[vdW-DF-C09] orthorhombic Ga2InAsSb2 (Imm2, orthorhombic): volume of the conventional unit cell = 350.3 Å³, number of atoms in the cell = 12, volume per atom = 29.19 Å³
[DFT-r2SCAN] alpha-Mg3Bi2: volume of the conventional unit cell = 139.6 Å³, number of atoms in the cell = 5
[DFT-r2SCAN] rhombohedral ordered VSi0.75Ge0.25 (R3, rhombohedral): volume of the conventional unit cell (hexagonal axes, 24 atoms) = 320.5 Å³, volume per atom = 13.36 Å³
[r²SCAN+D3(BJ)] monoclinic Pt2PdTeSe5 (Cm, monoclinic): volume of the conventional unit cell (18 atoms) = 379.0 Å³
[DFT-r2SCAN] tetragonal EuY2O4I (P4/mmm, tetragonal): volume of the conventional unit cell (Z = 1) = 147.3 Å³
[DFT-HSE06] orthorhombic LaCuAuGe2 (F222, orthorhombic): volume of the conventional unit cell (20 atoms) = 391.1 Å³
[DFT-r2SCAN] LuBeF5 (Pnma): volume of the conventional unit cell = 409.6 Å³, number of atoms in the cell = 28
[DFT-r2SCAN] monoclinic NiPt6Cu (C2/m, monoclinic): volume of the conventional unit cell = 230.7 Å³, number of formula units Z = 2
[DFT-PBE] monoclinic Ga2Ge2O7 (C2/c, monoclinic): volume of the conventional unit cell = 554.1 Å³, number of formula units Z = 4
[DFT-r2SCAN] hexagonal KHgC4 (P6/mmm, hexagonal): volume of the conventional unit cell (12 atoms) = 217.0 Å³
[DFT-r2SCAN] tetragonal HfNbMo4 (P4/mmm, tetragonal): volume of the conventional unit cell = 100.9 Å³, number of formula units Z = 1
[DFT-PBEsol] trigonal CdTiSeO6 (P312, trigonal): volume of the conventional unit cell = 104.1 Å³, number of formula units Z = 1
[r²SCAN+rVV10] monoclinic Hg2ZnO3 (Cc, monoclinic): volume of the conventional unit cell (Z = 4) = 349.4 Å³
[HSE12s+SOC] orthorhombic SO3 (Pnma, orthorhombic) (remark: doubtful: it relaxed to a cell whose proportions differ from the given one's by over 8%): volume of the conventional unit cell = 193.4 Å³, number of formula units Z = 4
[DFT-PBE] orthorhombic NbTi3Si2Ge2 (Pmmm, orthorhombic): volume of the conventional unit cell = 126.1 Å³, number of atoms in the cell = 8
[DFT (LDA)] tetragonal CuBTe2 (I-42d, tetragonal): volume of the conventional unit cell (Z = 4) = 326.4 Å³
[MACE-MPA-0 (machine-learned potential)] cubic Ba3EuO4 (Pm-3m, cubic): volume of the conventional unit cell (Z = 1) = 166.2 Å³
[PBE+D3(BJ)] orthorhombic ordered Mg0.2Cd0.8S0.2Se0.8 (Imm2, orthorhombic) (remark: doubtful: the cell isn't fully relaxed): volume of the conventional unit cell (20 atoms) = 552.0 Å³
[HISS] tetragonal Sc4Zr (I4/m, tetragonal): volume of the conventional unit cell (Z = 2) = 250.9 Å³
[r²SCAN+D4] GeNH (P-43m): volume of the conventional unit cell (Z = 4) = 171.4 Å³
[SevenNet-0 (machine-learned potential)] hexagonal diamond Si (P63/mmc): volume of the conventional unit cell = 82.05 Å³, number of atoms in the cell = 4, volume per atom = 20.51 Å³
[r²SCAN+rVV10] tetragonal TeI2 (I4_1/amd, tetragonal): volume of the conventional unit cell = 1148 Å³, number of formula units Z = 8
[DFT-HSE06] monoclinic Sc5InN6 (P2/m, monoclinic): volume of the conventional unit cell (Z = 1) = 138.1 Å³
[DFT-r2SCAN] tetragonal ordered Mg0.5Cd0.25Zn0.25Se (P4/mmm, tetragonal): volume of the conventional unit cell = 166.8 Å³, number of atoms in the cell = 8